Simulation summary

r2SCAN meta-GGA gives RuY₃O in Pnma, #62 a compression modulus of 97 GPa. r2SCAN meta-GGA gives RhMnMg₂As₂ in Ibam, #72 a compression modulus of 90 GPa. r2SCAN meta-GGA predicts that laurionite-type strontium hydroxide iodide has a compression modulus of 26 GPa. SevenNet-0+D3(BJ) (machine-learned potential) predicts that CdZnMg₄O₆ in C2/m, #12 has a compression modulus of 151 GPa.